MnO8P2Sr [P-3, #147] by r2SCAN+U -> ω_max 1163 cm-1, ⟨ω_ph⟩ 484 cm-1, Debye temperature Θ_D based on the mean phonon frequency ⟨ω⟩ 928 K, max. phononic bandgap width 278 cm-1, vibrational zero-point energy 90.0 meV atom⁻¹, constant-volume specific heat capacity at 298 K 0.590 J/(g K)